Calculated properties

| Crystal | Symmetry | System | Functional | Remark | Result |
|---|---|---|---|---|---|
| Co–Fe–P metallic glass (39 at.% Co, 39 at.% Fe and 22 at.% P) | - | - | r²SCAN | a learned potential made the glass | ρ 7.532 g cm⁻³; mean number of nearest neighbours 12.025; mean bond distance 2.516 angstrom; formation energy per atom (E_form) -0.149 eV per atom |
| Ca4Zn | I4/mmm | - | r²SCAN | - | daylight transmittance of a 10 nm film 62 %; energy width ΔE of the hyperbolic window 0.00 eV; mean interband ε″ (800–2500 nm) 21 |
| Ti4Ru3Pt | Pmmm, #47 | - | r²SCAN | - | Im ε_inter at ħω = 3 eV 28; Im ε_inter at ħω = 5 eV 13 |
| Zr2Pd2InBi | I-42d, #122 | - | r²SCAN | - | average volume per atom 22.1 Å^3/atom |
| YCuW2O8 | P-1, #2 | substitutional N impurity at the O site, Wyck. 2i, x/a = 0.46, y/b = 0.3, z/c = 0.52 | r²SCAN with HSE06 band edges | further charges may be stable | full width at half maximum of the emission band at room temperature for electron capture at charge 0 0.42 eV |
| C6H6NNaO3S | P2_1/c, #14 | missing H atom, crystallographic site 4e, x/a = 0.14, y/b = 0.08, z/c = 0.8 | r²SCAN+rVV10 with HSE06 band edges | further charges may be stable | zero-phonon line (ZPL) for electron capture at q = 0 1.39 eV; relaxation energy E_rel (electron capture, initial charge 0) 0.50 eV; average phonon energy for electron capture in charge state 0 84 meV; classical nonradiative multiphonon (NMP) barrier for electron capture in charge state 0 0.39 eV; PL band maximum ħω_max for radiative capture of a CBM electron in charge state 0 0.89 eV; full width at half maximum of the emission band at room temperature for electron capture at charge 0 0.50 eV |
| Y12Co6Cu | Im-3, #204 | - | r²SCAN | - | number of electrons outside the atoms per formula unit 1.49 |
| MgCoGa4 | Pmma, #51 | - | r²SCAN | - | average volume per atom 15.8 Å^3/atom |
| C9H10ClCuNO3P | P-1 | - | r²SCAN+rVV10 | - | electron effective mass at 25° from the normal to the ac plane 2.2 m0; electron effective mass at 18° from the c axis 3.7 m0; me* (4° from a*) 36 m0 |
| C13H15BrO3 | P2_1, #4 | - | r²SCAN+rVV10 shifted to the HSE06 gap | - | nb(589 nm) 1.72; refractive index at 589 nm for light polarized at 9° to a 1.72; n (λ = 589 nm, E nearly ⊥ ab) 1.81 |
| C20H15NO3 | P-1, #2 | - | HSE06 | - | calculated band-gap energy 2.74 eV |
| hexagonal WC (11-20) covered by orthorhombic FeAl6 (001), coincidence cell 2 | - | - | r²SCAN+rVV10 | - | work of separation 4.14 J m⁻²; smallest cross-interface atomic separation 1.95 angstrom; work function of the film minus that of the substrate -0.361 eV |